Simulation summary

Ba2SnSb2 (Cmc21), calculated at 300 K | r2SCAN+rVV10 | median free path (heat carriers): 19 nm | median speed (heat carriers): 1.5 km/s | median lifetime (heat carriers): 12 ps